{"formula": "orthorhombic Ti₃Ta₂MoB₄", "sg": "#38", "xc": "r2SCAN meta-GGA", "⟨ε2^inter⟩ (800–2500 nm)": 29}
{"formula": "orthorhombic TaNiB", "sg": "#63", "xc": "r2SCAN meta-GGA", "⟨ε2^inter⟩ (800–2500 nm)": 31}
{"formula": "monoclinic Y₆Pt₂Te₃S", "sg": "#12", "xc": "r²SCAN+rVV10", "⟨ε2^inter⟩ (800–2500 nm)": 20}
{"formula": "hexagonal Nb₅N₆", "sg": "#193", "xc": "r2SCAN meta-GGA", "⟨ε2^inter⟩ (800–2500 nm)": 18}
{"formula": "tetragonal Nb₄GaGe", "sg": "#124", "xc": "r2SCAN meta-GGA", "⟨ε2^inter⟩ (800–2500 nm)": 38}
{"formula": "monoclinic Ca₄Ni₂CuC₅", "sg": "#12", "xc": "r2SCAN meta-GGA", "⟨ε2^inter⟩ (800–2500 nm)": 9.0}
{"formula": "orthorhombic SrIn₂Bi₂", "sg": "#63", "xc": "r²SCAN+rVV10", "⟨ε2^inter⟩ (800–2500 nm)": 39}
{"formula": "ScRu5Ga4", "sg": "P4/mmm", "xc": "r2SCAN meta-GGA", "⟨ε2^inter⟩ (800–2500 nm)": 20}
{"formula": "monoclinic Sc₃Ir₇Si₄", "sg": "#12", "xc": "r2SCAN meta-GGA", "⟨ε2^inter⟩ (800–2500 nm)": 37}
{"formula": "rhombohedral BaSr₂Zn₂Ge₂", "sg": "#166", "xc": "r²SCAN+rVV10", "⟨ε2^inter⟩ (800–2500 nm)": 13}
{"formula": "Ba3Ga4Al2", "sg": "C2/m", "xc": "r2SCAN meta-GGA", "⟨ε2^inter⟩ (800–2500 nm)": 20}
{"formula": "Sc2IrGa6", "sg": "Cmmm", "xc": "r2SCAN meta-GGA", "⟨ε2^inter⟩ (800–2500 nm)": 35}